r2SCAN+rVV10 predicts that rocksalt SnAs has a cell volume (Z = 4) of 187.6 Å³.
DFT-PBE gives K6NaCrAs4 [Pmn21, no. 31] a volume of the conventional unit cell (Z = 2) of 768.0 Å³.
MEAM (force field) gives MnFeCo [I4mm, no. 107] a conventional cell volume of 69.93 Å³, a number of formula units Z of 2 and a volume per atom of 11.66 Å³.
DFT-HSE06 predicts that Sc2CuPd [Fm-3m, no. 225] has a unit cell volume of 283.3 Å³ and a number of formula units Z of 4.